First-principles data

Crystal; Symmetry; Method; Strongest Raman line [cm-1]; Strongest Raman line percent of area; Strongest Raman line efficiency [×10⁻⁹ per cm per sr]; Total Raman efficiency [×10⁻⁹ per cm per sr]; Mean electronic permittivity
palmierite-type Ba₃(PO₄)₂; -; r²SCAN; 927; 38; 56; 150; 3.11
BaBeF₄; Pnma, orthorhombic; r²SCAN; 574; 23; 6.4; 28; 2.21
SrAl4O7; C2/c; r²SCAN; 398; 20; 10; 49; 2.66